Computed values

formula; symmetry; system; theory; result
Cu2GeSTe2; No. 44; +0.75% [100]/[010] shear strain; HSE06; "density of electronic states g(E) within roughly 0.2 eV on either side of the Fermi level 0.127 states/eV per atom; strain energy E_s 0.081 meV per atom; τ 0.146 GPa"
Ca2N2F; C2/c; -2% biaxial strain in the (001) plane; r2SCAN-L; density of electronic states g(E) within roughly 0.2 eV on either side of the Fermi level 0.294 states/eV per atom
vanadium tungsten nitride VW3N4; No. 38; -; HSE03+SOC; density of electronic states g(E) within roughly 0.2 eV on either side of the Fermi level 0.433 states/eV per atom
CuGeP2; -; (110)-oriented film, around 8 Å in thickness, indices relative to the ordered structure's axes; SOGGA; density of electronic states g(E) within roughly 0.2 eV on either side of the Fermi level 0.330 states/eV per atom